Simulation summary

- orthorhombic CaCu₂Si₂ (No. 69): DFT-LDA conventional cell volume (20 atoms) 304.6 Å³, volume per atom 15.23 Å³
- MgCd3S4 (Pmn21): DFT (r2SCAN) unit cell volume 395.5 Å³, number of formula units Z 2
- orthorhombic CaH₄Pt (No. 71): DFT-LDA unit cell volume 119.4 Å³, number of atoms in the cell 12
- rhombohedral GaO₆SbZn₂ (No. 146): hybrid DFT (HSE06) unit cell volume (hexagonal axes, Z = 3) 312.9 Å³
- tetragonal CoNiSi₄ (No. 123): DFT (PBEsol) volume of the unit cell 75.84 Å³, number of formula units Z 1, volume per atom 12.64 Å³
- La6N2O2SeS3 (Cm): DFT (r2SCAN) unit cell volume 659.4 Å³, number of atoms in the cell 28
- monoclinic Ga₂GeS₂Si (No. 11): hybrid DFT (HSE06) conventional cell volume 281.6 Å³, number of formula units Z 2
- C20H18O8 (P-1): r2SCAN+rVV10 volume of the conventional unit cell (Z = 1) 402.0 Å³
- Sr2Cu2In (Immm): HSE12s cell volume 266.5 Å³, number of atoms in the cell 10, volume per atom 26.65 Å³
- tetragonal Co₅CuMoTa (No. 123): r2SCAN+rVV10 unit cell volume 92.57 Å³, number of formula units Z 1
- tetragonal Ca₂LiNSr (No. 123): DFT (r2SCAN) cell volume (Z = 1) 133.7 Å³
- tetragonal GeHf₂Nb (No. 123): DFT (r2SCAN) cell volume V 75.64 Å³, number of atoms in the cell 4
- trigonal Sc₆Te₉Zr (No. 162): DFT (PBEsol) unit cell volume (Z = 1) 426.1 Å³
- MgZn4Se4Te (Cm): DFT (r2SCAN) unit cell volume 491.1 Å³, number of formula units Z 2
- orthorhombic K₂Se₂Zn (No. 72): DFT (r2SCAN) unit cell volume 588.1 Å³, number of formula units Z 4
- trigonal Pt₂SSe₅Zr (No. 156): rVV10 unit cell volume 204.2 Å³, number of formula units Z 1, volume per atom 22.68 Å³